DFT results

r2SCAN+rVV10 gives C8H16HgMnN12S8 (space group No. 82) a dE_g/dP of -21.2 meV/GPa, a calculated slope of E_g versus the natural logarithm of volume of 0.27 eV, a calculated V(∂E_g^dir/∂V) of 0.23 eV, a volume dependence of the magnetic moment, ∂ln m/∂ln V of 0.03 and a bulk modulus of 12.5 GPa.